First-principles data

rhombohedral Al2GaB2P5 (space group R3m)
functional: r2SCAN+D3(BJ)
conventional cell volume (hexagonal axes, Z = 3): 498.7 Å³
volume per atom: 16.62 Å³

tetragonal MoVO5 (space group P4/n)
functional: RPBE
unit cell volume: 248.6 Å³
number of formula units Z: 2

rhombohedral SrTl2Te2 (space group R-3m)
functional: r2SCAN+rVV10
unit cell volume (hexagonal axes, Z = 3): 540.5 Å³

tetragonal AgBTe2 (space group I-42d)
functional: SevenNet-l3i5 (machine-learned potential)
unit-cell volume (Z = 4): 404.5 Å³

monoclinic NbYO4 (space group P2_1/c)
functional: PET-OMat-S (machine-learned potential)
unit cell volume: 162.4 Å³
number of formula units Z: 2

CoNi2Cu2 (space group I4/mmm)
functional: DFT-PBEsol
volume of the conventional unit cell (Z = 2): 107.3 Å³

tetragonal GaMoTi2 (space group P4/mmm)
functional: MS2
conventional cell volume: 62.55 Å³
number of formula units Z: 1

tetragonal Bi4AuRh (space group I422)
functional: DFT-PBE
cell volume V (Z = 2): 310.4 Å³

cubic NiSbS (space group P2_13)
functional: DFT-PBEsol
conventional cell volume (Z = 4): 201.1 Å³

TiAs2O6F2 (space group P-3)
functional: SCAN+rVV10
cell volume V: 151.1 Å³
number of atoms in the cell: 11

beta-Li3Sb
functional: DFT-r2SCAN
conventional cell volume: 280.5 Å³
number of atoms in the cell: 16

orthorhombic ZrSi3O8 (space group Cmmm)
functional: MACE-MPA-0 (machine-learned potential)
unit cell volume: 221.6 Å³
number of formula units Z: 2
volume per atom: 9.232 Å³

rhombohedral Nb3Ta2TiGe3 (space group R3)
functional: PET-OMat-S (machine-learned potential)
cell volume (hexagonal axes): 492.8 Å³
number of atoms in the cell: 27

tetragonal InCuSiS4 (space group I-4)
functional: r2SCAN+rVV10
volume of the conventional unit cell: 299.2 Å³
number of atoms in the cell: 14

cubic BiPtY (space group F-43m)
functional: DFT-r2SCAN
unit cell volume (Z = 4): 301.0 Å³

rhombohedral AgLiCl2 (space group R-3m)
functional: PET-MAD-S 1.6 (machine-learned potential)
volume of the conventional unit cell (hexagonal axes, 12 atoms): 231.6 Å³

monoclinic WScO4 (space group P2_1)
functional: r2SCAN+U
unit cell volume: 138.8 Å³
number of formula units Z: 2
volume per atom: 11.57 Å³

trigonal Ge7C (space group P3m1)
functional: DFT-PBEsol
unit cell volume (Z = 1): 160.9 Å³

orthorhombic Cu3Pd4La2 (space group Cmce)
functional: DFT-r2SCAN
volume of the unit cell: 646.6 Å³
number of atoms in the cell: 36

tetragonal AlB2N2P (space group I-4m2)
functional: PET-OMat-S (machine-learned potential)
unit cell volume (Z = 2): 113.4 Å³

orthorhombic RbCsAs2O4 (space group Pmc2_1)
functional: DFT-PBEsol
unit-cell volume: 335.9 Å³
number of formula units Z: 2

orthorhombic Ca3NP (space group Pnma)
functional: PET-MAD-S 1.6 (machine-learned potential)
conventional cell volume (20 atoms): 415.5 Å³

trigonal Ca2BaGeF2 (space group P-3m1)
functional: DFT-r2SCAN
volume of the conventional unit cell (Z = 1): 154.4 Å³
volume per atom: 25.74 Å³

rhombohedral TiInTlKCl6 (space group R3)
functional: DFT-r2SCAN
cell volume (hexagonal axes): 886.2 Å³
number of formula units Z: 3
volume per atom: 29.54 Å³